Crystal, Space group, Functional, Remark, Result
Ti3Co2Ni3, P-62m, r²SCAN, -, softest optical mode frequency at q = 0 (negative if unstable) 125.7 1/cm
AgSbSeS, P4/mmm, r²SCAN, -, average Bader volume of Ag 18.7 Å^3; average Bader volume of Sb 21.6 Å^3; average Bader volume of Se 25.2 Å^3; average Bader volume of S 23.1 Å^3
NaCo2(SO3)2(OH)·H2O, P-1, r2SCAN+U+rVV10, -, modulus of rigidity (G) 23.8 GPa; modulus of elasticity 62.1 GPa; negative ratio of transverse to axial strain 0.30; theoretical density 3.20 g/cm^3; bulk modulus −V(∂P/∂V) 46.6 GPa; universal elastic anisotropy (AU) 1.5
LaPd7Cu5, Imm2, r²SCAN, "metallic, and in good metals electrons carry most of the heat", B/G ratio 2.99; longitudinal sound velocity vL 4.61 km/s; shear wave velocity 2.22 km/s; average sound velocity 2.49 km/s; θD 301 K; minimum lattice thermal conductivity κ_min 0.83 W m-1 K-1